tetragonal LaHfRh2 (P4/mmm, tetragonal)
functional: r²SCAN
plasma frequency: 4.49 eV
rms electron group velocity at E_F: 4.33 ×10⁵ m/s
ρλ: 11.5 ×10⁻¹⁶ Ω m²
lowest Drude plasma frequency: 4.43 eV
largest principal plasma frequency: 4.61 eV
figure of merit ρλ along the optimal transport axis: 10.9 ×10⁻¹⁶ Ω m²

orthorhombic Ca2CuIrN2 (Pmmm, orthorhombic)
functional: r²SCAN
plasma frequency: 4.32 eV
rms electron group velocity at E_F: 7.46 ×10⁵ m/s
ρλ: 23.6 ×10⁻¹⁶ Ω m²
lowest Drude plasma frequency: 0.38 eV
largest principal plasma frequency: 7.38 eV
figure of merit ρλ along the optimal transport axis: 8.43 ×10⁻¹⁶ Ω m²

tetragonal NbRh (P4/mmm, tetragonal)
functional: r²SCAN
plasma frequency: 7.68 eV
rms electron group velocity at E_F: 6.72 ×10⁵ m/s
ρλ: 5.85 ×10⁻¹⁶ Ω m²
lowest Drude plasma frequency: 7.62 eV
largest principal plasma frequency: 7.81 eV
figure of merit ρλ along the optimal transport axis: 5.71 ×10⁻¹⁶ Ω m²

monoclinic Cu2PtO5 (C2/c, monoclinic)
functional: r2SCAN+U
plasma frequency: 0.38 eV
rms electron group velocity at E_F: 0.81 ×10⁵ m/s
ρλ: 290 ×10⁻¹⁶ Ω m²
lowest Drude plasma frequency: 0.27 eV
largest principal plasma frequency: 0.49 eV
figure of merit ρλ along the optimal transport axis: 187 ×10⁻¹⁶ Ω m²

Sr2Cu4Ge3Sb (P-4m2)
functional: r²SCAN
plasma frequency: 4.45 eV
rms electron group velocity at E_F: 6.17 ×10⁵ m/s
ρλ: 15.9 ×10⁻¹⁶ Ω m²
lowest Drude plasma frequency: 3.74 eV
largest principal plasma frequency: 4.77 eV
figure of merit ρλ along the optimal transport axis: 13.8 ×10⁻¹⁶ Ω m²

cubic Ni21Sn2B6 (Fm-3m, cubic)
functional: r²SCAN
plasma frequency: 2.92 eV
rms electron group velocity at E_F: 2.48 ×10⁵ m/s
ρλ: 15.9 ×10⁻¹⁶ Ω m²
transport spin polarisation: 7 %

rhombohedral BaIr6Al12 (R-3m, rhombohedral)
functional: r²SCAN
plasma frequency: 3.30 eV
rms electron group velocity at E_F: 4.99 ×10⁵ m/s
ρλ: 25.3 ×10⁻¹⁶ Ω m²
lowest Drude plasma frequency: 2.96 eV
largest principal plasma frequency: 3.46 eV
figure of merit ρλ along the optimal transport axis: 24.1 ×10⁻¹⁶ Ω m²

tetragonal La2Pt4AuGe3 (P-4m2, tetragonal)
functional: r²SCAN
plasma frequency: 4.26 eV
rms electron group velocity at E_F: 5.57 ×10⁵ m/s
ρλ: 15.8 ×10⁻¹⁶ Ω m²
lowest Drude plasma frequency: 2.75 eV
largest principal plasma frequency: 4.85 eV
figure of merit ρλ along the optimal transport axis: 12.1 ×10⁻¹⁶ Ω m²

tetragonal Ti2PdCu (I4/mmm, tetragonal)
functional: r²SCAN
plasma frequency: 5.12 eV
rms electron group velocity at E_F: 4.49 ×10⁵ m/s
ρλ: 8.70 ×10⁻¹⁶ Ω m²
lowest Drude plasma frequency: 5.07 eV
largest principal plasma frequency: 5.23 eV
figure of merit ρλ along the optimal transport axis: 8.61 ×10⁻¹⁶ Ω m²

monoclinic Mg2ZnInGa (P2_1/m, monoclinic)
functional: r²SCAN
plasma frequency: 5.41 eV
rms electron group velocity at E_F: 8.65 ×10⁵ m/s
ρλ: 15.4 ×10⁻¹⁶ Ω m²
lowest Drude plasma frequency: 4.63 eV
largest principal plasma frequency: 6.47 eV
figure of merit ρλ along the optimal transport axis: 11.3 ×10⁻¹⁶ Ω m²

Ni2AsTe2 (P63/mmc)
functional: r2SCAN+rVV10
plasma frequency: 4.28 eV
rms electron group velocity at E_F: 4.94 ×10⁵ m/s
ρλ: 13.9 ×10⁻¹⁶ Ω m²
lowest Drude plasma frequency: 2.44 eV
largest principal plasma frequency: 4.95 eV
figure of merit ρλ along the optimal transport axis: 10.5 ×10⁻¹⁶ Ω m²

Ba2AgGa (P4/mmm)
functional: r²SCAN
plasma frequency: 3.61 eV
rms electron group velocity at E_F: 5.70 ×10⁵ m/s
ρλ: 22.7 ×10⁻¹⁶ Ω m²
lowest Drude plasma frequency: 3.50 eV
largest principal plasma frequency: 3.82 eV
figure of merit ρλ along the optimal transport axis: 20.5 ×10⁻¹⁶ Ω m²